DFT results

When TaInSr₂O₆ in P4/mmm, #123 is calculated with DFT (LDA), the unit cell volume (10 atoms) is 132.6 Å³ and the volume per atom is 13.26 Å³.
We ran DFT (r2SCAN) on Sc₈N₇ in P4₃32, #212 and found that its conventional cell volume is 734.4 Å³ and its number of formula units Z is 4.
When AlMgCuBaSe₄ in I4̄, #82 is calculated with r²SCAN+rVV10, the unit cell volume is 398.9 Å³ and the number of atoms in the cell is 16.
We ran DFT (PBEsol) on PtHfGe in Pnma, #62 and found that its unit cell volume is 198.3 Å³, its number of formula units Z is 4 and its volume per atom is 16.52 Å³.